Within PBEsol+DMFT, RuMgO₄ (Pnc2) (-0.8% biaxial strain in the (001) plane) is found to have a Sommerfeld coefficient of 9.642 mJ/(mol K²).

Cd₃CoMg₂ (R-3m) was studied in PBEsol+DMFT, where its Sommerfeld coefficient equals 17.670 mJ/(mol K²).

MnTiSb (001) (P4/nmm) (6.0 Å film) was studied in PBEsol+DMFT (remark: doubtful: the k-mesh, or the interpolation on it, may be too coarse), where its Sommerfeld coefficient equals 5.292 mJ/(mol K²).

In₂PdPtLa (P4/nmm) was studied in PBEsol+DMFT, where its Sommerfeld coefficient equals 6.835 mJ/(mol K²).

Within PBEsol+DMFT, TaWIr3Co3 (Amm2) (at 20 GPa) is found to have a Sommerfeld coefficient of 17.328 mJ/(mol K²).

Within PBEsol+DMFT, Ru₅Co₄Nb (P4/mmm) is found to have a Sommerfeld coefficient of 59.25 mJ/(mol K²).

Within PBEsol+DMFT, Co4PdPt3 (Cm) (+2.25% shear strain between [100] and [010]) is found to have a Sommerfeld coefficient of 151.92 mJ/(mol K²).

Within PBEsol+DMFT, MoSi₂ (P4/mmm) (on the lattice of MoAl2) is found to have a Sommerfeld coefficient of 4.623 mJ/(mol K²). As measured, unstrained MoSi2 (I4/mmm) has a Sommerfeld coefficient of 0.57 mJ/(mol K²) (low-temperature specific heat).